First-principles data

GGA-PBE run on lanthanum scandium aluminum nitride LaSc2AlN4 in #119 finished: conventional cell volume (Z = 2) = 207.6 Å³
r2SCAN+rVV10 run on Ca3GeCl8 in #166 finished: unit cell volume (hexagonal axes, Z = 3) = 965.9 Å³
GGA-PBEsol run on L10 CoPt in #123 (remark: not the ground state) finished: conventional cell volume = 25.59 Å³, number of formula units Z = 1
SevenNet-0 (machine-learned potential) run on calcium rhodium oxide CaRh2O6 in #162 finished: cell volume (9 atoms) = 117.4 Å³
r²SCAN run on Ta4B2C3 in P-6m2 finished: volume of the unit cell (9 atoms) = 95.04 Å³
HSE run on Y-Ni-Hg-Sn compound YNiHgSn2 in #119 finished: unit-cell volume = 223.2 Å³, number of formula units Z = 2
GGA-PBEsol run on Ga-Al-Bi compound GaAlBi2 in #25 finished: unit cell volume = 382.8 Å³, number of atoms in the cell = 12, volume per atom = 31.90 Å³
DFT-LDA run on Mg3S2Se in #119 finished: conventional cell volume (Z = 2) = 282.5 Å³